Computed values

compound; space group; method; result
MnNaO₈S₂; C2/m; r2SCAN+U; "hole mass (at 8° from [10−1]) 5.4 m_e; hole mass (along b) 13 m_e; hole mass (at 3° from [101]) 22 m_e"
Ag₂Br₄Cu; I4̄2m; r2SCAN+rVV10; "hole mass (in the ab plane) 1.1 m_e; hole mass (along c) 1.2 m_e"
Pb3Ti2O7; I4/mmm; r2SCAN; "hole mass (in the ab plane) 0.40 m_e; hole mass (along c) 2.8 m_e"
Ca₃N₆UY₂; C2/m; r2SCAN; "hole mass (at 6° from c) 3.6 m_e; hole mass (at 6° from the normal to the bc plane) 4.5 m_e; hole mass (along b) 6.2 m_e"
KPaSSe₂; P4/mmm; r2SCAN+rVV10; "hole mass (in the ab plane) 0.32 m_e; hole mass (along c) 27 m_e"
BeBrI; Ima2; r2SCAN+rVV10; "hole mass (along a) 3.1 m_e; hole mass (along c) 4.5 m_e; hole mass (along b) 7.2 m_e"
CrN₄Y₂; P2₁/m; r2SCAN; "hole mass (along b) 0.73 m_e; hole mass (at 4° from a) 3.1 m_e; hole mass (at 4° from the normal to the ab plane) 4.7 m_e"
BiFe₂Nb₂Sb; Pm; r2SCAN; "hole mass (at 8° from c) 1.1 m_e; hole mass (across that direction) 1.1 m_e"